Computed values

NaNS3 (R-3c) by r2SCAN+rVV10 → density of states N(E) averaged over approximately EF ± 0.2 eV 0.101 states/eV per atom
tetragonal CaSc4Ni5(1 0 1) surface (P4/mmm), 12.4 Å film by HSE06 hybrid DFT → density of states N(E) averaged over approximately EF ± 0.2 eV 0.503 states/eV per atom
monoclinic Sr2IrAl2 (C2/m) by HSE06 hybrid DFT → density of states N(E) averaged over approximately EF ± 0.2 eV 0.500 states/eV per atom
rhombohedral NiCu4Al2 (R-3m), +1.6% uniaxial strain along [11-20] by DFT (PBEsol) → density of states N(E) averaged over approximately EF ± 0.2 eV 0.373 states/eV per atom, E(ε) − E(0) 0.911 meV atom⁻¹, uniaxial tensile stress (negative in compression) 1.678 GPa
AlPt2In (Cmcm), on the lattice of MgPt2In by DFT (PBEsol) → density of states N(E) averaged over approximately EF ± 0.2 eV 0.375 states/eV per atom
monoclinic PdCo3SiGe3 (Cm) by HLE17 → density of states N(E) averaged over approximately EF ± 0.2 eV 0.580 states/eV per atom
trigonal Co5Pd (P-3m1) by WC → density of states N(E) averaged over approximately EF ± 0.2 eV 1.099 states/eV per atom, spin polarisation in the vicinity of the Fermi level -71.68 %, largest local magnetic moment (spin contribution) 1.841 Bohr magnetons
cubic Ba3MgO (Pm-3m), +2% biaxial strain in the (001) plane by optB88-vdW → density of states N(E) averaged over approximately EF ± 0.2 eV 0.959 states/eV per atom, E(ε) − E(0) 1.988 meV atom⁻¹, mean in-plane stress σ∥ (positive = tensile) 0.530 GPa
Li2NbF6 (P-31m), (11-20) surface, 9.9 Å film by DFT-LDA → density of states N(E) averaged over approximately EF ± 0.2 eV 1.245 states/eV per atom
In5Sn2 (C2/m), +1% uniaxial strain along [100] by r2SCAN meta-GGA (remark: doubtful) → density of states N(E) averaged over approximately EF ± 0.2 eV 0.441 states/eV per atom
trigonal TiZrTaSe6 (P3m1) by optB88-vdW → density of states N(E) averaged over approximately EF ± 0.2 eV 0.384 states/eV per atom
orthorhombic W3SiC (Cmcm) by r2SCAN-L → density of states N(E) averaged over approximately EF ± 0.2 eV 0.671 states/eV per atom
SrLa4 (I4/mmm) by HSE06 hybrid DFT → density of states N(E) averaged over approximately EF ± 0.2 eV 1.101 states/eV per atom
Pt2ZnGe2 (P-3m1), at 4 GPa by rVV10 → density of states N(E) averaged over approximately EF ± 0.2 eV 0.421 states/eV per atom
tetragonal Ti4PtAl5 (P4/mmm) by TPSS → density of states N(E) averaged over approximately EF ± 0.2 eV 0.727 states/eV per atom
tetragonal ZrV3Ru4 (P4/mmm) by OFR2 → density of states N(E) averaged over approximately EF ± 0.2 eV 0.892 states/eV per atom, spin polarisation in the vicinity of the Fermi level 41.20 %, largest local magnetic moment (spin contribution) 1.438 Bohr magnetons
epsilon-FeSi-type NiSi, -3% biaxial strain in the (001) plane by DFT-LDA → density of states N(E) averaged over approximately EF ± 0.2 eV 0.265 states/eV per atom, E(ε) − E(0) 7.561 meV atom⁻¹, mean in-plane stress σ∥ (positive = tensile) -3.757 GPa
tetragonal Ta4Cu5 (I4/mmm) by optB86b-vdW → density of states N(E) averaged over approximately EF ± 0.2 eV 0.645 states/eV per atom
tetragonal Ba2IrO4 (I4/mmm), -0.5% biaxial strain in the (110) plane by LAK → density of states N(E) averaged over approximately EF ± 0.2 eV 0.502 states/eV per atom
full-Heusler MnFe2Si, +1.5% uniaxial strain along [001], other dimensions held by DFT (PBEsol) → density of states N(E) averaged over approximately EF ± 0.2 eV 0.985 states/eV per atom, average Fermi velocity 1.334 10⁵ m/s, spin polarisation in the vicinity of the Fermi level 97.86 %, largest local magnetic moment (spin contribution) 2.438 Bohr magnetons, E(ε) − E(0) 1.911 meV atom⁻¹, uniaxial tensile stress (negative in compression) 4.061 GPa
cubic BaFeO3 (Pm-3m), -1.2% biaxial strain in the (111) plane by r2SCAN+SOC → density of states N(E) averaged over approximately EF ± 0.2 eV 0.144 states/eV per atom, largest local magnetic moment (spin contribution) 3.425 Bohr magnetons, max. abs. orbital moment on a single atom 0.016 Bohr magnetons
TiMoN (P4/nmm), on the lattice of HfMoN by HSE06 hybrid DFT → density of states N(E) averaged over approximately EF ± 0.2 eV 0.446 states/eV per atom
tetragonal Ag2HgSbTe4 (I-42m) by DFT (PBEsol) → density of states N(E) averaged over approximately EF ± 0.2 eV 0.436 states/eV per atom, G_Hill 8.30 GPa, Young's modulus (Voigt–Reuss–Hill average) 23.43 GPa, C11 54.34 GPa, C12 40.35 GPa, C13 39.81 GPa
cubic CaCu4In (F-43m), +3% biaxial strain in the (110) plane by WC → density of states N(E) averaged over approximately EF ± 0.2 eV 0.471 states/eV per atom